DFT results

formula; space group; functional; remark; result
cubic perovskite strontium tin oxide; -; PET-MAD-S 1.6 (machine-learned potential); -; "unit cell volume 66.99 Å³; number of atoms in the cell 5"
Nb₂Mn₂FeSi; Cmcm; r²SCAN; -; "unit cell volume 325.4 Å³; number of formula units Z 4; volume per atom 13.56 Å³"
NaSc₃O₃N; Pm3̄m; r²SCAN; -; "unit cell volume 87.52 Å³; number of atoms in the cell 8; volume per atom 10.94 Å³"
C₁₄H₁₆N₁₀O₈S₂; P1̄; r²SCAN+rVV10; -; unit cell volume (Z = 1) 518.5 Å³
Ta4CrFe3; P4/mmm; r²SCAN; doubtful; "unit cell volume 115.8 Å³; number of formula units Z 1; volume per atom 14.48 Å³"
Mg₂OsH₆; P3̄m1; r²SCAN; -; "unit cell volume 95.58 Å³; number of formula units Z 1"
InPbTe₂; P4/mmm; PET-OMat-S (machine-learned potential); -; "unit cell volume (4 atoms) 134.1 Å³; volume per atom 33.52 Å³"
CaYIr₂; P4/mmm; PET-OMat-S (machine-learned potential); -; unit cell volume (Z = 1) 80.32 Å³
Sb₂S₇; P1̄; rev-vdW-DF2; -; "unit cell volume 464.6 Å³; number of atoms in the cell 18"
Co₂PCl; R3m; rev-vdW-DF2; -; unit cell volume (hexagonal axes, Z = 3) 198.1 Å³
Li₂ClI; I4̄2d; PET-OMat-S (machine-learned potential); -; "unit cell volume 424.7 Å³; number of formula units Z 4"
BaLaNi2Bi2; P-3m1; HSE06; -; unit cell volume (6 atoms) 163.1 Å³